Formula	Space group	System	Theory	Remark	Result	experiment
monolayer PtTeSe stacked on monolayer Mo$_{0.75}$W$_{0.25}$S$_2$	-	-	r2SCAN+rVV10 with HSE06 band edges	this method failed a lab check: barrier for holes	valence band discontinuity ΔE$_v$ (positive if higher in Mo$_{0.75}$W$_{0.25}$S$_2$) -0.511 eV	-
(100)-oriented full-Heusler Co$_2$FeGe surface	-	terminated by 2 Co over FeGe	r2SCAN	-	electron work function 4.17 eV	-
1T-ZrS$_2$	P$\bar{3}$m1	-	r2SCAN+rVV10	-	frequency of the highest optical mode at Γ with LO–TO splitting 350 cm⁻¹	-
Ba$_4$Ir$_3$NbO$_{12}$	R$\bar{3}$m	-	r2SCAN	-	percentage change in lattice constant a for a volume change of 1% 0.38; per cent change in c-axis length for a unit-cell volume change of 1 per cent 0.24	-
ZrRh	Pnma	-	r2SCAN	-	average imaginary part of the interband relative permittivity (800–2500 nm) 41	-
CdP$_4$	P2$_1$/c	O$_{\mathrm{P}}$ center, site multiplicity 4, Wyckoff letter e, coordinates 0.26 0.21 0.75	r2SCAN with HSE06 band edges	-	ε(+/-) − E$_v$ 0.27 eV; E$_c$ − ε(+/-) 0.76 eV	-
Hf$_{0.72}$Al$_{0.28}$O$_{0.744}$N$_{0.744}$ glass	-	-	r2SCAN+rVV10	a learned potential made the glass	density 8.50 g/cc	-
YZr$_2$Pb	Cmcm	-	r2SCAN	-	real part of the relative permittivity at 633 nm 4.3; dielectric loss factor ε″ at 633 nm wavelength 20	-
RbMnAs	P4/nmm	calculated at 300 K	r2SCAN+rVV10	-	median heat-carrier speed in the least thermally conductive direction 0.91 km/s; median lifetime of heat-carrying phonons along the direction of lowest thermal conductivity 17 ps	-
ZnGa2SiP4	I-42m	-	r2SCAN	-	minimum surface energy among terminations of the (001) plane 1.137 J m-2	-
Rb$_2$Cr$_2$O$_7$	P$\bar{1}$	-	r2SCAN	-	energy above the convex hull 0.0 meV/atom; E$_{coh}$ 4.61 eV/atom; density 3.28 g/cc	density 3.125 g/cm³ (triclinic)
Na$_2$BiNbO$_6$	P2$_1$/c	-	r2SCAN	-	density 6.02 g/cc; E$_{coh}$ 4.77 eV/atom	-
Ba(VO)$_2$(PO$_4$)$_2$	P2$_1$/c	-	r2SCAN+U	-	energy above the convex hull 6 meV/atom; density 3.90 g/cc	-
Sr$_2$P$_2$Se$_6$	P2$_1$/c	-	r2SCAN	-	heat of formation -1.14 eV/atom	-
ordered ZnTe$_{0.125}$Se$_{0.875}$	F$\bar{4}$3m	Zn hopping between interstitial positions, ion charge: 2, path: the easiest	HSE06 on a learned potential's paths	-	migration energy barrier 0.57 eV	-
Mg$_2$PdSn	P4/mmm	-	r2SCAN	-	modulus of the palladium nuclear quadrupole coupling e²Qq/h 56.7 MHz; highest NQR transition frequency for Pd 17.0 MHz; main component V$_{zz}$ of the EFG tensor at Sn -5.76 ×10²¹ V/m²; η of the EFG at Sn 0.00	-
La$_2$Ni$_4$Ga$_3$	Cmce	-	r2SCAN	-	width of the energy range where the principal components of Re ε differ in sign 0.00 eV; average imaginary part of the interband relative permittivity (800–2500 nm) 42	-
AcV$_3$(BO$_3$)$_4$	R3	-	r2SCAN+U	-	effective valence band density of states (300 K) 1.1e+21 cm⁻³; VB1–VB2 splitting in the spin channel of the VBM 0.03 eV; absolute energy difference between the majority- and minority-spin VBMs 1.51 eV	-
CuAgHgSnS$_4$	I$\bar{4}$	+2.25% (001) biaxial strain	r2SCAN	-	E$_{strain}$ 3.783 meV/atom; mean in-plane stress σ$_∥$ (positive = tensile) 1.167 GPa	-
YAgSe$_2$	P2$_1$2$_1$2$_1$	Ag$_{\mathrm{Y}}$ center	r2SCAN with HSE06 band edges	further charges may be stable	ε(-/2-) − E$_v$ 0.20 eV; E$_c$ − ε(-/2-) 1.85 eV	-
Ru3PtAl4	R-3m	-	r2SCAN	-	average volume of ruthenium atoms by Bader partitioning 21.5 Å³; average volume of platinum atoms by Bader partitioning 23.3 Å³; average volume of aluminum atoms by Bader partitioning 4.8 Å³	-
Mg$_2$NiGa$_8$	P4/mmm	-	r2SCAN	-	heat of formation -0.11 eV/atom	-
RhCo5	P4/mmm	on the lattice of RhCu5	SevenNet-l3i5 (machine-learned potential)	-	frequency of the lowest Γ-point optical mode (negative values denote imaginary frequencies) 73.03 cm⁻¹	-
Sr3Pt7Si2	R-3m	-	r2SCAN	-	K$_0$ 127 GPa	-
Zr11Os4	Fm-3m	Zr migration by the interstitial mechanism, path: the easiest	r2SCAN on a learned potential's paths	-	migration energy barrier 1.01 eV	-
Ag$_3$SBr	Cmcm	-	r2SCAN	-	heat of formation -0.23 eV/atom	-
orthorhombic SrCaSi(001) deposited on rhombohedral Al$_2$O$_3$(0001)	-	-	r2SCAN+rVV10	-	interface separation energy 2.10 J m-2; smallest cross-interface atomic separation 2.34 angstrom; interface dipole Δ 1.20 eV	-
CaAu$_2$Sn$_3$	C2/m	-	r2SCAN	-	400–700 nm absorption cross section per volume of a sphere in water in the small-particle limit 14 μm²/μm³; 700–1350 nm absorption cross section per volume of a sphere in water in the small-particle limit 4.2 μm²/μm³	-
Nd$_3$TaO$_7$	C222$_1$	calculated at 300 K	r2SCAN	-	median phonon MFP for thermal transport 26 nm; thermal-conductivity-weighted median phonon group velocity 2.8 km/s; κ-weighted median phonon relaxation time 9.6 ps	-
PbCd$_2$Ni$_2$O$_6$	C2/m	-	r2SCAN+U	-	energy above the convex hull 76 meV/atom; density 7.82 g/cc; formation energy with SOC -1.151 eV/atom	-
(001)-oriented perovskite PrGaO$_3$ surface	-	terminated by 2 O over O, from the bulk band edges	HSE06	4f levels left out	surface electron affinity (EA) 1.88 eV	-
(212)-oriented Mn$_2$FeOs surface	P4/mmm	-	r2SCAN	-	electron work function 4.36 eV	-